DFT results

With PBEsol, we obtain for MoTaCSi [R3m] a unit cell volume (hexagonal axes) of 160.0 Å³ and a number of atoms in the cell of 12.

Calculations on Cs2AgBiBr6 [Fm-3m] with MS2 yield a unit-cell volume of 1448 Å³ and a number of atoms in the cell of 40.

With PET-OMat-S+D3(BJ) (machine-learned potential), we obtain for Co3O4 [Fd-3m] a unit cell volume of 529.4 Å³, a number of formula units Z of 8 and a volume per atom of 9.453 Å³.

With MACE-MPA-0 (machine-learned potential), we obtain for In$_{2}$RhLi [Fm$\bar{3}$m, no. 225] a volume of the unit cell of 279.1 Å³ and a number of formula units Z of 4.

With PBEsol, we obtain for CaF2-type nickel disilicide a volume of the unit cell (Z = 4) of 157.0 Å³.

With PET-OMAD-S (machine-learned potential), we obtain for HgCd$_{2}$BeS$_{4}$ [Pm, no. 6] a volume of the unit cell (8 atoms) of 173.5 Å³.

Calculations on Al$_{2}$Co$_{2}$Ti [I4mm, no. 107] with r2SCAN yield a unit-cell volume (10 atoms) of 125.5 Å³ and a volume per atom of 12.55 Å³.

With MS-PBEl, we obtain for InSbO4 [F-43m] a unit cell volume (24 atoms) of 723.4 Å³.